Calculations on Ag₅Zn₂F₁₂ (C2/m) with r2SCAN yield an Ag 4d PDOS per atom integrated over occupied states of 9.6, a silver 4d band centre (filled states only, valence band top at zero) of -1.77 eV, a Zn 3d PDOS per atom integrated over occupied states of 10, a zinc 3d band centre (filled states only, valence band top at zero) of -3.94 eV, a F 2p PDOS per atom integrated over occupied states of 5.7 and a fluorine 2p band centre (filled states only, valence band top at zero) of -3.73 eV.

With r2SCAN, we obtain for Mn₂FeCoP₂ (Pmc2₁) a P 3p PDOS per atom integrated over occupied states of 3.9 and an occupied P 3p band center relative to the Fermi level of -5.68 eV.

Calculations on CoMn₂SiO₄ (Cm) with r2SCAN+U yield a Co 3d PDOS per atom integrated over occupied states of 7.9, a cobalt 3d band centre (filled states only, valence band top at zero) of -1.29 eV, a Mn 3d PDOS per atom integrated over occupied states of 5.3, a manganese 3d band centre (filled states only, valence band top at zero) of -3.77 eV, a Si 3p PDOS per atom integrated over occupied states of 0.9 and a silicon 3p band centre (filled states only, valence band top at zero) of -7.26 eV.

Calculations on Pd₆Au₂BP (R-3) with r2SCAN yield a Pd 4d PDOS per atom integrated over occupied states of 9.2, an occupied Pd 4d band center relative to the Fermi level of -2.99 eV, an Au 5d PDOS per atom integrated over occupied states of 9.7, an occupied Au 5d band center relative to the Fermi level of -4.11 eV, a B 2p PDOS per atom integrated over occupied states of 2.3 and an occupied B 2p band center relative to the Fermi level of -4.79 eV.

Calculations on ZnThN2 (R-3m) with r2SCAN yield a Zn 3d PDOS per atom integrated over occupied states of 9.9, a zinc 3d band centre (filled states only, valence band top at zero) of -6.57 eV, a Th 6d PDOS per atom integrated over occupied states of 1.7, a thorium 6d band centre (filled states only, valence band top at zero) of -2.43 eV, a Th 5f PDOS per atom integrated over occupied states of 0.7 and a thorium 5f band centre (filled states only, valence band top at zero) of -1.30 eV.

With r2SCAN, we obtain for Fe₅Ni₆Rh (Cmmm) a Fe 3d PDOS per atom integrated over occupied states of 6.6, an occupied Fe 3d band center relative to the Fermi level of -3.18 eV, a Ni 3d PDOS per atom integrated over occupied states of 8.8, an occupied Ni 3d band center relative to the Fermi level of -2.35 eV, a Rh 4d PDOS per atom integrated over occupied states of 8.4 and an occupied Rh 4d band center relative to the Fermi level of -3.25 eV.

Calculations on K₂HgTiS₄ (I-4) with r2SCAN+rVV10 yield a S 3p PDOS per atom integrated over occupied states of 4.9 and a sulfur 3p band centre (filled states only, valence band top at zero) of -1.73 eV.

Calculations on In₆BrCl₅ (C2/m) with r2SCAN+rVV10 yield an In 5s PDOS per atom integrated over occupied states of 1.8, an indium 5s band centre (filled states only, valence band top at zero) of -3.32 eV, an In 5p PDOS per atom integrated over occupied states of 0.9, a Br 4p PDOS per atom integrated over occupied states of 5.3, a bromine 4p band centre (filled states only, valence band top at zero) of -3.36 eV and a Cl 3p PDOS per atom integrated over occupied states of 5.4.

With r2SCAN, we obtain for Ti₂RhIrSb₂ (Pm) a Ti 3d PDOS per atom integrated over occupied states of 2.8, a titanium 3d band centre (filled states only, valence band top at zero) of -1.73 eV, a Rh 4d PDOS per atom integrated over occupied states of 8.4, a rhodium 4d band centre (filled states only, valence band top at zero) of -2.92 eV, an Ir 5d PDOS per atom integrated over occupied states of 8.1 and an iridium 5d band centre (filled states only, valence band top at zero) of -3.10 eV.

With r2SCAN+rVV10, we obtain for Ba₄LaS₅ (I4/m) a Ba 5p PDOS per atom integrated over occupied states of 6.0, an occupied Ba 5p band center relative to the Fermi level of -14.19 eV, a La 5d PDOS per atom integrated over occupied states of 1.9, a La 4f PDOS per atom integrated over occupied states of 0.2, an occupied La 4f band center relative to the Fermi level of -3.39 eV and a S 3p PDOS per atom integrated over occupied states of 5.2.

With r2SCAN, we obtain for LaFe₂B₆ (Immm) a B 2p PDOS per atom integrated over occupied states of 2.5 and an occupied B 2p band center relative to the Fermi level of -5.09 eV.

Calculations on Han blue (BaCuSi₄O₁₀) with r2SCAN+U yield a Ba 5p PDOS per atom integrated over occupied states of 5.9, a barium 5p band centre (filled states only, valence band top at zero) of -10.48 eV, a Cu 3d PDOS per atom integrated over occupied states of 9.2, a copper 3d band centre (filled states only, valence band top at zero) of -3.08 eV, a Si 3p PDOS per atom integrated over occupied states of 0.9 and a silicon 3p band centre (filled states only, valence band top at zero) of -5.38 eV.